Computed values

Mg3Ga3N5 in P2/m, #10; the Wannier-Mott model (on r²SCAN's masses and permittivity); Wannier-Mott exciton binding energy 0.073 eV; exciton Bohr radius (Wannier-Mott model) 18.8 angstrom